First-principles data

crystal; space group; case; functional; remark; result; measured
tetragonal Sc2Ti2Sb2N; I4/mmm; -; r2SCAN meta-GGA; -; Curie–Weiss θ -164 K; -
trigonal La6FeGe2S14(10-10) slab; P3; outermost layer a half layer of Fe, subsurface S, from the bulk band edges; HSE06 hybrid DFT; -; E_vac − E_VBM 5.44 eV; -
orthorhombic CuRh3Al4; Pmmm; -; r2SCAN meta-GGA; -; "electron-phonon coupling strength λ 0.355; mean free path of electrons at 300 K 15.32 nm"; -
rhombohedral Cu3NbTe3S; R3m; -; r2SCAN+rVV10 and r2SCAN; -; "most intense Raman peak 212 cm-1; area percentage of the strongest Raman peak 41; scattering efficiency of the strongest Raman-active phonon 7300 ×10⁻⁹ per cm per sr; combined scattering efficiency of all Raman-active modes 18000 ×10⁻⁹ per cm per sr; average ion-clamped dielectric constant 8.71"; -
Cu (001) bonded to layered boron nitride-structured BN (0001); -; -; r2SCAN+rVV10 with HSE06 band edges; -; Schottky barrier Φ_n 3.00 eV; -
orthorhombic Sr2BN2F; Pnma; -; derived from diffusion Monte Carlo on cohesion (with LDA's fixed nodes) and from the RPA on formation and cohesion (on r2SCAN's orbitals); -; RPA underestimate of E_coh 0.21 eV/atom; -
rock-salt KBr; Fm-3m; +3% uniaxial strain along [111], other dimensions held; GW (G0W0@r2SCAN); -; calculated direct gap E_g,dir 7.272 eV; unstrained KBr (Fm-3m): band gap = 7.6 eV
triclinic Na2B12I12; P-1; V_B; HSE06 hybrid DFT; -; "(1+/0) charge transition level above the VBM 0.71 eV; (1+/0) charge transition level below the CBM 1.99 eV; (0/1-) charge transition level above the VBM 1.39 eV; (0/1-) charge transition level below the CBM 1.31 eV"; -
CaCuGeO4·H2O; P21/c; -; r2SCAN meta-GGA; -; "Pugh's ratio B/G 1.97; longitudinal speed of sound 6.07 km s⁻¹; v_t 3.34 km s⁻¹; mean sound velocity v_m 3.72 km s⁻¹; Debye temperature 497 K; lower limit of lattice thermal conductivity 1.4 W/m·K"; -
trigonal BaMgO2; P3_121; -; r2SCAN0; -; magnetic moment per atom 0.00 μB/atom; -
triclinic C13H13CuKN2O3S; P-1; -; r2SCAN+rVV10; -; distance between the nearest potassium and oxygen atoms 2.58 Å; -
orthorhombic RbZnAuSe2; Cmme; -; r2SCAN+rVV10; -; splitting of the top two valence bands 0.54 eV; -
orthorhombic YNiIn2; Cmcm; -; r2SCAN meta-GGA; -; energy of the highest-frequency phonon mode 25 meV; -
monoclinic Mg3HfZr2N6; C2/m; -; r2SCAN meta-GGA; -; SOC-corrected cohesive energy 5.88 eV/atom; -
monoclinic LaAgSn2Te4; P2/m; -; r2SCAN+rVV10; -; elastic stiffness constant C46 12.4 GPa; -
triclinic C11H15CuCl2N2O2; P1; at 1 GPa; PET-MAD-S 1.6+D3(BJ) (machine-learned potential); -; V/N 9.1 Å3/atom; -
trigonal RbMnAtO6; P312; -; r2SCAN meta-GGA; -; "distance between the nearest manganese and oxygen atoms 1.90 Å; distance between the nearest astatine and oxygen atoms 2.01 Å; distance between the nearest rubidium and oxygen atoms 2.89 Å"; -
Cu3VTeS3; R3m; at 600 K; r2SCAN meta-GGA; -; "κ_L 3.5 W/m·K; k_L (no isotope scattering) 3.5 W/m·K; lattice thermal conductivity κ_L for 100 nm grains 2.1 W/m·K; lattice component of thermal diffusivity 1.8 mm²/s; ρc_v 1.93 MJ/(m³ K); heat-capacity-weighted anharmonic linewidth (% of frequency) 4.2"; -
cubic Rb2CaHgF6; Fm-3m; -; r2SCAN with spin–orbit coupling; -; "spin splitting of the valence band 0.00 meV; valence-band spin-splitting coefficient α 0.00 eV Å; spin-orbit-induced spin splitting in the conduction band 0.00 meV; linear spin-splitting coefficient of the conduction band 0.00 eV Å"; -
chalcopyrite silver aluminum disulfide; -; temperature: 300; r2SCAN meta-GGA; -; lattice thermal conductivity along the c axis at 300 K (BTE, r2SCAN) 1.08 W/m·K; -
tetragonal V2MnIr2Ru; I4mm; -; AM05; -; magnetic moment per atom 0.64 μB/atom; -
LiZnSb; F-43m; holes; HSE06 with spin–orbit coupling; -; "peak τ-scaled power factor σS²/τ at 600 K under the constraint abs(S) ≥ 100 μV K⁻¹ 14 ×10¹⁰ W/(m K² s); peak τ-scaled power factor σS²/τ at 900 K under the constraint abs(S) ≥ 100 μV K⁻¹ 30 ×10¹⁰ W/(m K² s)"; -
amorphous Ge6S57Se37; -; -; r2SCAN+rVV10; a learned potential made the glass; "mean Z*_Ge 2.40 e; mean Z*_S -0.29 e; mean Z*_Se 0.05 e"; -
ZnGeN2; I-42d; temperature: 300, grain: 20; r2SCAN meta-GGA; -; "maximum directional lattice thermal conductivity at 300 K from the Boltzmann transport equation with r2SCAN 69.22 W/m·K; isotope-pure κ_ph at T = 300 K, averaged over directions (BTE, r2SCAN) 70.05 W/m·K; r2SCAN BTE 4ph share of heat-carrying phonon scattering at T = 300 K 3.5 %; phonon mean free path at 50% cumulative lattice thermal conductivity at 300 K (BTE, r2SCAN) 314.0 nm; r2SCAN-BTE κ_l ∥ a at 300 K 61.57 W/m·K; b-axis κ_l at T = 300 K obtained by solving the BTE with the r²SCAN functional 61.57 W/m·K"; -
cubic CuBr (110)/cubic AlAs (110) heterointerface; -; -; r2SCAN+rVV10 with dielectric-dependent hybrid r2SCAN band edges; not checked against measurements; "valence band step from AlAs to CuBr -0.49 eV; conduction band step from AlAs to CuBr -0.06 eV"; -
NaCl-type magnesium selenide; -; -; DD-RSH-CAM with spin-orbit coupling; -; calculated electronic band gap 2.95 eV; MgSe (zincblende, F-43m): band gap = 4.0 eV
trigonal KIn(BF4)2; P-3; -; r2SCAN meta-GGA; -; enthalpy of formation -2.96 eV/atom; -
orthorhombic MnTiSb2O8; Cmmm; -; r2SCAN+U; -; "distance between the nearest titanium and oxygen atoms 1.93 Å; distance between the nearest antimony and oxygen atoms 1.96 Å; distance between the nearest manganese and oxygen atoms 2.13 Å"; -
rhombohedral potassium hexafluoroplatinate(V); R-3; -; r2SCAN meta-GGA; -; "J_s 0.10 T; spin polarization P at the Fermi energy -100 %"; -
hexagonal Na3Sr3Sb2As; P-62m; -; r2SCAN+rVV10; -; "V_zz(As) -2.14 ×10²¹ V/m²; asymmetry parameter η of the As EFG tensor 0.00; size of the As NMR quadrupolar coupling C_Q 16.1 MHz; highest nuclear quadrupole resonance frequency of arsenic 8.04 MHz"; -
orthorhombic iron platinum; Amm2; -; DFT (PBEsol); -; calculated electronic band gap 0.00 eV; FePt (P4/mmm): band gap = 0 eV (metallic, no gap)
hexagonal CeGa2(11-20) slab; P6/mmm; 4.2 Å film; SevenNet-0 (machine-learned potential); -; surface formation energy 0.94 J/m²; -